* Ca6Mg2N (Fm-3m), neutral Ca vacancy, 36-atom cell, from the pure elements: rMS-RPBEl (remark: doubtful: it includes the strain energy of another functional's geometry) E_f 1.2 eV